Calculated properties

C₃H₈NO₅P (P2₁/c)
functional: r²SCAN+rVV10
hull distance: 156 meV/atom
cohesive energy per atom: 4.46 eV/atom
ρ: 1.79 g/cc

CsNp2Cl6 (C2/m)
functional: r²SCAN+rVV10
hull distance: 135 meV/atom
cohesive energy per atom: 4.33 eV/atom
ρ: 4.04 g/cc
formation energy with SOC: -2.194 eV/atom

Rb2YBiO4 (P2/m)
functional: r2SCAN
hull distance: 69 meV/atom
cohesive energy per atom: 4.56 eV/atom
ρ: 6.22 g/cc
formation energy with SOC: -2.093 eV/atom

KLi₂TlF₆ (R3)
functional: r2SCAN
hull distance: 54 meV/atom
cohesive energy per atom: 3.80 eV/atom
ρ: 4.87 g/cc
formation energy with SOC: -2.652 eV/atom

lanthanum hafnate pyrochlore
functional: r2SCAN
hull distance: 0.0 meV/atom
cohesive energy per atom: 7.53 eV/atom
ρ: 7.93 g/cc
formation energy with SOC: -3.846 eV/atom
experiment: density = 7.84 g/cm³ (pyrochlore)

PtCrPaO6 (P-31c)
functional: r2SCAN
hull distance: 149 meV/atom
cohesive energy per atom: 5.86 eV/atom
ρ: 9.06 g/cc
formation energy with SOC: -2.260 eV/atom

La2I5Cl (Pm)
functional: r²SCAN+rVV10
hull distance: 33 meV/atom
cohesive energy per atom: 4.05 eV/atom
ρ: 5.22 g/cc
formation energy with SOC: -1.911 eV/atom

Cs₂AgRhBr₆ (Fm3̄m)
functional: r²SCAN+rVV10
hull distance: 10 meV/atom
cohesive energy per atom: 3.10 eV/atom
ρ: 5.32 g/cc

TlCuNpS₃ (Cmcm)
functional: r2SCAN
hull distance: 0.0 meV/atom
cohesive energy per atom: 4.43 eV/atom
ρ: 6.95 g/cc

CaSb₂H₂F₁₄ (P2₁/c)
functional: r2SCAN
hull distance: 0.0 meV/atom
cohesive energy per atom: 3.89 eV/atom
ρ: 3.41 g/cc
formation energy with SOC: -2.613 eV/atom

Cs₅PaSe₅ (C2)
functional: r²SCAN+rVV10
hull distance: 14 meV/atom
cohesive energy per atom: 3.68 eV/atom
ρ: 4.61 g/cc
formation energy with SOC: -1.478 eV/atom

Na₂LiTlF₆ (P2₁/c)
functional: r2SCAN
hull distance: 28 meV/atom
cohesive energy per atom: 3.74 eV/atom
ρ: 4.93 g/cc
formation energy with SOC: -2.619 eV/atom

ordered TlCd₀.₅Zn₀.₅F₃ (P4/mmm)
functional: r2SCAN
hull distance: 12 meV/atom
cohesive energy per atom: 3.49 eV/atom
ρ: 7.44 g/cc
formation energy with SOC: -2.255 eV/atom

Fr₂CaSnCl₆ (Fm3̄m)
functional: r²SCAN+rVV10
hull distance: 21 meV/atom
ρ: 4.13 g/cc
formation energy with SOC: -2.159 eV/atom

Rb₂RhF₆ (P3̄m1)
functional: r2SCAN
hull distance: 0.0 meV/atom
cohesive energy per atom: 3.82 eV/atom
ρ: 4.45 g/cc

NaPdGaO₄ (Imma)
functional: r2SCAN
hull distance: 5 meV/atom
cohesive energy per atom: 4.17 eV/atom
ρ: 5.39 g/cc

AgCmSe₂ (P4̄2₁m)
functional: r²SCAN+rVV10
hull distance: 7 meV/atom
cohesive energy per atom: 4.51 eV/atom
ρ: 8.43 g/cc
M_tot: 0.00 μB per formula unit
formation energy with SOC: -1.317 eV/atom

C7H8AgN5O3 (P-1)
functional: r²SCAN+rVV10
hull distance: 370 meV/atom
cohesive energy per atom: 4.63 eV/atom
ρ: 2.37 g/cc

Rb2NiBr5 (I4mm)
functional: r²SCAN+U+rVV10
hull distance: 90 meV/atom
ρ: 3.96 g/cc

CsCaCrCl₆ (P312)
functional: r²SCAN+U+rVV10
hull distance: 57 meV/atom
ρ: 2.50 g/cc

SrLa₂ZrO₆ (R3)
functional: r2SCAN
hull distance: 67 meV/atom
cohesive energy per atom: 6.81 eV/atom
ρ: 5.73 g/cc

sodium dihydrogen phosphate (P2₁/c)
functional: r2SCAN
hull distance: 0.0 meV/atom
cohesive energy per atom: 4.48 eV/atom
ρ: 2.40 g/cc
experiment: density = 2.36 g/cm³

KCu₂H₃ (Cmcm)
functional: r2SCAN
hull distance: 44 meV/atom
cohesive energy per atom: 2.70 eV/atom
ρ: 3.24 g/cc

KCo₂SbCl₈ (R3̄)
functional: r²SCAN+U+rVV10
hull distance: 91 meV/atom
ρ: 2.99 g/cc
formation energy with SOC: -1.160 eV/atom